Calculated properties

* Ga4PN3 in R3m: PBEsol unit-cell volume (hexagonal axes, 24 atoms) 319.1 Å³
* SnSiAs2 in I-42d: PBEsol cell volume 370.5 Å³, number of formula units Z 4, volume per atom 23.16 Å³